Calculated properties

Formula  Space group  Case  Functional  Remark  Result
CdI2-type HfS2  -  bands: hse06, direction: fastest, kelvin: 300, field: 100, length: 50  ensemble Monte Carlo (on r2SCAN's valleys corrected by HSE06)  still rising where the simulation ends  peak electron drift velocity 1.05 10⁷ cm/s
Mg2TeSe  P6_3/mmc  bands: hse06, direction: fastest, kelvin: 300, field: 100, length: 50  ensemble Monte Carlo (on r2SCAN's valleys corrected by HSE06)  -  peak electron drift velocity 1.42 10⁷ cm/s; field required for 90% of maximum electron velocity 91 kV/cm; field E_peak of maximum electron drift velocity 120 kV/cm; electron velocity roll-off from the peak field E_p to 2E_p 25 %; electron v_d (100 kV/cm) 1.36 10⁷ cm/s; average electron energy at 100 kV/cm 0.210 eV
Ca4GeSe5  I4  bands: hse06, direction: fastest, kelvin: 300, field: 100, length: 50  ensemble Monte Carlo (on r2SCAN's valleys corrected by HSE06)  still rising where the simulation ends  peak electron drift velocity 0.46 10⁷ cm/s